DFT results

Lu₄Hf₃O₁₂ [P1̄, triclinic] was studied in DFT (r2SCAN), where its single-crystal elastic constant C11 equals 308 GPa, its single-crystal elastic constant C12 equals 148 GPa, its single-crystal elastic constant C13 equals 138 GPa, its single-crystal elastic constant C22 equals 253 GPa, its single-crystal elastic constant C23 equals 133 GPa and its single-crystal elastic constant C33 equals 274 GPa. Within r2SCAN+rVV10 and r2SCAN, Al₂SnTe [I4̄2d, tetragonal] is found to have a single-crystal elastic constant C11 of 71.6 GPa, a single-crystal elastic constant C12 of 37.8 GPa, a single-crystal elastic constant C13 of 35.9 GPa, a single-crystal elastic constant C33 of 73.2 GPa, a single-crystal elastic constant C44 of 33.1 GPa and a single-crystal elastic constant C66 of 35.1 GPa. Within DFT (r2SCAN), Sc₂Ni₆C [P4/mmm, tetragonal] is found to have a single-crystal elastic constant C11 of 293 GPa, a single-crystal elastic constant C12 of 119 GPa, a single-crystal elastic constant C13 of 133 GPa, a single-crystal elastic constant C33 of 226 GPa, a single-crystal elastic constant C44 of 38.7 GPa and a single-crystal elastic constant C66 of 46.8 GPa. Within DFT (r2SCAN), Zn2GaAl [C2/m] is found to have a single-crystal elastic constant C11 of 102 GPa, a single-crystal elastic constant C12 of 86.9 GPa, a single-crystal elastic constant C13 of 69.1 GPa, a single-crystal elastic constant C22 of 105 GPa, a single-crystal elastic constant C23 of 49.4 GPa and a single-crystal elastic constant C33 of 130 GPa. Te₃SeO₈ [P1̄, triclinic] was studied in r2SCAN+rVV10, where its single-crystal elastic constant C45 equals 5.2 GPa, its single-crystal elastic constant C46 equals -1.1 GPa and its single-crystal elastic constant C56 equals 1.0 GPa. ScAuZnAl [F-43m] was studied in DFT (r2SCAN), where its single-crystal elastic constant C11 equals 138 GPa, its single-crystal elastic constant C12 equals 102 GPa and its single-crystal elastic constant C44 equals 60.5 GPa. Ca₃AgZn [P2₁/m, monoclinic] was studied in DFT (r2SCAN), where its single-crystal elastic constant C11 equals 41.9 GPa, its single-crystal elastic constant C12 equals 28.4 GPa, its single-crystal elastic constant C13 equals 20.1 GPa, its single-crystal elastic constant C22 equals 47.4 GPa, its single-crystal elastic constant C23 equals 25.7 GPa and its single-crystal elastic constant C33 equals 42.0 GPa. Within r2SCAN+rVV10, C₁₂H₁₇KO [P2₁, monoclinic] (remark: elastically unstable) is found to have a single-crystal elastic constant C46 of 0.2 GPa. V3MnRu4 [R-3m] was studied in DFT (r2SCAN), where its single-crystal elastic constant C11 equals 408 GPa, its single-crystal elastic constant C12 equals 182 GPa, its single-crystal elastic constant C13 equals 166 GPa, its single-crystal elastic constant C33 equals 415 GPa, its single-crystal elastic constant C44 equals 111 GPa and its single-crystal elastic constant C14 equals -3.8 GPa. ZrNbMo [I4mm] was studied in DFT (r2SCAN), where its single-crystal elastic constant C11 equals 258 GPa, its single-crystal elastic constant C12 equals 111 GPa, its single-crystal elastic constant C13 equals 97.5 GPa, its single-crystal elastic constant C33 equals 254 GPa, its single-crystal elastic constant C44 equals -1.1 GPa and its single-crystal elastic constant C66 equals 0.8 GPa. Within DFT (r2SCAN), Nb3Si [I-4] is found to have a single-crystal elastic constant C16 of 2.9 GPa. Within r2SCAN+rVV10, Sr₃BiP [Pm3̄m, cubic] is found to have a single-crystal elastic constant C11 of 90.8 GPa, a single-crystal elastic constant C12 of 5.6 GPa and a single-crystal elastic constant C44 of 17.1 GPa. CuAsO₄ [C2/m, monoclinic] was studied in r2SCAN+rVV10, where its single-crystal elastic constant C44 equals 133 GPa, its single-crystal elastic constant C55 equals 4.6 GPa, its single-crystal elastic constant C66 equals 12.5 GPa, its single-crystal elastic constant C15 equals -0.1 GPa, its single-crystal elastic constant C25 equals 1.1 GPa and its single-crystal elastic constant C35 equals 8.3 GPa. Within DFT (r2SCAN), CaAu₄Zn₆ [P6̄m2, hexagonal] is found to have a single-crystal elastic constant C11 of 112 GPa, a single-crystal elastic constant C12 of 92.7 GPa, a single-crystal elastic constant C13 of 86.5 GPa, a single-crystal elastic constant C33 of 127 GPa and a single-crystal elastic constant C44 of 15.9 GPa. Within DFT (r2SCAN), LaZr₂Zn [P4mm, tetragonal] is found to have a single-crystal elastic constant C11 of 96.6 GPa, a single-crystal elastic constant C12 of 26.6 GPa, a single-crystal elastic constant C13 of 57.8 GPa, a single-crystal elastic constant C33 of 86.4 GPa, a single-crystal elastic constant C44 of 36.5 GPa and a single-crystal elastic constant C66 of 38.5 GPa. Within DFT (r2SCAN), Sc₃AuN [Imma, orthorhombic] is found to have a single-crystal elastic constant C11 of 227 GPa, a single-crystal elastic constant C12 of 89.9 GPa, a single-crystal elastic constant C13 of 62.9 GPa, a single-crystal elastic constant C22 of 197 GPa, a single-crystal elastic constant C23 of 99.2 GPa and a single-crystal elastic constant C33 of 237 GPa. C₁₄H₈CuF₄N₄O₄ [P1̄, triclinic] was studied in r2SCAN+rVV10, where its single-crystal elastic constant C45 equals -1.3 GPa, its single-crystal elastic constant C46 equals 1.2 GPa and its single-crystal elastic constant C56 equals -0.6 GPa. BaAu₄Zn₆ [P6̄m2, hexagonal] was studied in DFT (r2SCAN), where its single-crystal elastic constant C11 equals 111 GPa, its single-crystal elastic constant C12 equals 81.8 GPa, its single-crystal elastic constant C13 equals 75.0 GPa, its single-crystal elastic constant C33 equals 119 GPa and its single-crystal elastic constant C44 equals 23.0 GPa. C₇H₅KOS [C2/c, monoclinic] was studied in r2SCAN+rVV10, where its single-crystal elastic constant C46 equals 0.1 GPa. ThMoB4 [Cmmm] was studied in DFT (r2SCAN), where its single-crystal elastic constant C44 equals 211 GPa, its single-crystal elastic constant C55 equals 212 GPa and its single-crystal elastic constant C66 equals 213 GPa. Within r2SCAN+rVV10, RbSb [P212121] is found to have a single-crystal elastic constant C11 of 29.9 GPa, a single-crystal elastic constant C12 of 9.0 GPa, a single-crystal elastic constant C13 of 9.8 GPa, a single-crystal elastic constant C22 of 20.8 GPa, a single-crystal elastic constant C23 of 10.5 GPa and a single-crystal elastic constant C33 of 25.7 GPa. Within r2SCAN+rVV10, C₆H₁₂CaN₄O₉S₂ [P1̄, triclinic] is found to have a single-crystal elastic constant C45 of -1.0 GPa, a single-crystal elastic constant C46 of 0.0 GPa and a single-crystal elastic constant C56 of -0.1 GPa. BaLaAgTe₂Se [Cmcm, orthorhombic] was studied in r2SCAN+rVV10, where its single-crystal elastic constant C44 equals 22.3 GPa, its single-crystal elastic constant C55 equals 23.5 GPa and its single-crystal elastic constant C66 equals 32.5 GPa. SrFeBP₂O₈(OH)₂ [C2/c, monoclinic] was studied in r2SCAN+U, where its single-crystal elastic constant C44 equals 49.7 GPa, its single-crystal elastic constant C55 equals 48.6 GPa, its single-crystal elastic constant C66 equals 51.8 GPa, its single-crystal elastic constant C15 equals 4.9 GPa, its single-crystal elastic constant C25 equals -25.7 GPa and its single-crystal elastic constant C35 equals -8.4 GPa. SbO(AsO₄) [C2/c, monoclinic] was studied in DFT (r2SCAN), where its single-crystal elastic constant C44 equals 29.6 GPa, its single-crystal elastic constant C55 equals 89.7 GPa, its single-crystal elastic constant C66 equals 42.4 GPa, its single-crystal elastic constant C15 equals 16.4 GPa, its single-crystal elastic constant C25 equals 34.0 GPa and its single-crystal elastic constant C35 equals -21.3 GPa. Within DFT (r2SCAN), La3Au2Sn4 [C2/m] is found to have a single-crystal elastic constant C46 of 1.7 GPa. Within DFT (r2SCAN), Ta₂Nb₃W₂ [C2/m, monoclinic] is found to have a single-crystal elastic constant C46 of -8.0 GPa. MgFe₄P₁₂O₃₆ [P1, triclinic] was studied in r2SCAN+U, where its single-crystal elastic constant C44 equals 29.6 GPa, its single-crystal elastic constant C55 equals 45.1 GPa, its single-crystal elastic constant C14 equals 0.0 GPa, its single-crystal elastic constant C15 equals 1.9 GPa and its single-crystal elastic constant C24 equals 1.9 GPa. Within DFT (r2SCAN), Mn₂Pd₈S [P4/mmm, tetragonal] is found to have a single-crystal elastic constant C11 of 210 GPa, a single-crystal elastic constant C12 of 139 GPa, a single-crystal elastic constant C13 of 130 GPa, a single-crystal elastic constant C33 of 210 GPa, a single-crystal elastic constant C44 of 48.2 GPa and a single-crystal elastic constant C66 of 84.7 GPa. Within DFT (r2SCAN), ZrSi2-type LuGe₂ is found to have a single-crystal elastic constant C11 of 148 GPa, a single-crystal elastic constant C12 of 61.8 GPa, a single-crystal elastic constant C13 of 56.2 GPa, a single-crystal elastic constant C22 of 91.1 GPa, a single-crystal elastic constant C23 of 53.6 GPa and a single-crystal elastic constant C33 of 178 GPa. Within DFT (r2SCAN), MnCuAu₄ [C2/m, monoclinic] is found to have a single-crystal elastic constant C11 of 166 GPa, a single-crystal elastic constant C12 of 138 GPa, a single-crystal elastic constant C13 of 120 GPa, a single-crystal elastic constant C22 of 149 GPa, a single-crystal elastic constant C23 of 137 GPa and a single-crystal elastic constant C33 of 164 GPa. Hf₂Se₃S₃ [Pm, monoclinic] was studied in r2SCAN+rVV10, where its single-crystal elastic constant C11 equals 96.3 GPa, its single-crystal elastic constant C12 equals 22.6 GPa, its single-crystal elastic constant C13 equals 13.0 GPa, its single-crystal elastic constant C22 equals 148 GPa, its single-crystal elastic constant C23 equals 16.2 GPa and its single-crystal elastic constant C33 equals 47.4 GPa.